Computed values

| compound | symmetry | method | result |
|---|---|---|---|
| Cu1 Ga2 Rh1 | I-4m2, #119 | DFT-r2SCAN | cell volume V 107.4 Å³; number of formula units Z 2 |
| ordered Ga0.4Al0.6P | Cm, #8 | DFT-r2SCAN | cell volume V (20 atoms) 407.8 Å³ |
| Mo1 N2 Nb1 | P-3m1, #164 | DFT-PBEsol | cell volume V 40.73 Å³; number of formula units Z 1 |
| Hf1 Pb4 S12 Zr3 | Pm, #6 | DFT-HSE06 | cell volume V 493.5 Å³; number of atoms in the cell 20 |
| Au3 Ir1 Ti4 | P4/mmm, #123 | DFT-PBE | cell volume V 134.0 Å³; number of formula units Z 1 |
| Ni3 Ta1 | Pm-3n, #223 | DFT-r2SCAN | cell volume V (8 atoms) 97.93 Å³ |
| C1 Co3 V3 | Fd-3m, #227 | DFT-PBE | cell volume V 1222 Å³; number of formula units Z 16 |
| Au1 Cs3 I2 | I4/mmm, #139 | mBEEF | cell volume V 700.7 Å³; number of formula units Z 2; volume per atom 58.39 Å³ |
| Ba1 O6 Pb1 Ti2 | Imm2, #44 | DFT-PBE | cell volume V (20 atoms) 265.5 Å³ |
| NdPd2Sn2 | P4/nmm | DFT-r2SCAN | cell volume V 222.1 Å³; number of atoms in the cell 10; volume per atom 22.21 Å³ |
| Pb1 Si1 Sn2 | P21/m, #11 | MACE-MPA-0 (machine-learned potential) | cell volume V 264.3 Å³; number of atoms in the cell 8 |
| Cs2 S4 Sb1 Se1 V1 | Pnma, #62 | r²SCAN+rVV10 | cell volume V (36 atoms) 1219 Å³ |
| Ce2 Cu1 Ru1 Si2 | P-4m2, #115 | DFT-PBEsol | cell volume V 110.8 Å³; number of formula units Z 1; volume per atom 18.46 Å³ |
| GeSi7 | R3 | DFT-r2SCAN | cell volume V (hexagonal axes) 447.4 Å³; number of formula units Z 3; volume per atom 18.64 Å³ |
| Ca3 Dy1 S4 | Pmmm, #47 | DFT-r2SCAN | cell volume V (8 atoms) 178.0 Å³; volume per atom 22.25 Å³ |
| Ag1 Ba1 In1 Mg2 | I4mm, #107 | DFT-PBEsol | cell volume V 274.2 Å³; number of atoms in the cell 10 |